First-principles data

Q: What does SevenNet-0+D3(BJ) (machine-learned potential) give for CdZnSbN3 (Cm, No. 8)?
A: The unit cell volume (48 atoms) is 694.7 Å³ and the volume per atom is 14.47 Å³.

Q: What does PBE give for AlInPAs (Pmn21, No. 31)?
A: The unit cell volume (8 atoms) is 199.1 Å³.

Q: What does PBEsol give for ScCoTe (F-43m, No. 216)?
A: The unit cell volume is 213.0 Å³ and the number of atoms in the cell is 12.

Q: What does PBEsol give for Ga4Co4Fe4NbTa3 (P-43m, No. 215)?
A: The unit cell volume is 201.2 Å³, the number of atoms in the cell is 16 and the volume per atom is 12.58 Å³.

Q: What does PBE give for PbTiBa2O6 (P4mm, No. 99)?
A: The unit cell volume is 150.7 Å³ and the number of formula units Z is 1.

Q: What does HSE06 give for normal spinel magnesium aluminum oxide?
A: The unit cell volume is 527.3 Å³ and the number of atoms in the cell is 56.

Task: estimate the PBEsol result for Ni6PdMn2 (C2/m, No. 12).
Answer: unit cell volume (18 atoms) 203.7 Å³

Task: estimate the PBEsol result for Zr3Mg (R-3m, No. 166).
Answer: unit cell volume (hexagonal axes, 12 atoms) 269.3 Å³ and volume per atom 22.44 Å³

Q: What does PBE give for SnTiPb2O6 (P4/mmm, No. 123)?
A: The unit cell volume (Z = 1) is 132.3 Å³.

Task: estimate the r2SCAN+U result for VMnCuO4 (Cmcm, No. 63).
Answer: unit cell volume (Z = 4) 323.7 Å³ and volume per atom 11.56 Å³

Task: estimate the r2SCAN result for Ga4MgS7 (Pmn21, No. 31).
Answer: unit cell volume (Z = 2) 570.0 Å³ and volume per atom 23.75 Å³

Q: What does PBE give for Ta (Im-3m)?
A: The unit cell volume (2 atoms) is 36.58 Å³.

Q: What does r2SCAN give for Al4Pt3PdY2 (P-4m2, No. 115)?
A: The unit cell volume (Z = 1) is 182.8 Å³ and the volume per atom is 18.28 Å³.

Task: estimate the r2SCAN+rVV10 result for Bi4Y5Se (R-3m, No. 166).
Answer: unit cell volume (hexagonal axes) 887.4 Å³ and number of atoms in the cell 30

Task: estimate the PBEsol result for GeIrF6 (R-3, No. 148).
Answer: unit cell volume (hexagonal axes) 322.0 Å³ and number of formula units Z 3

Task: estimate the mBEEF result for HfTiCN (I-4m2, No. 119).
Answer: unit cell volume 174.0 Å³ and number of atoms in the cell 16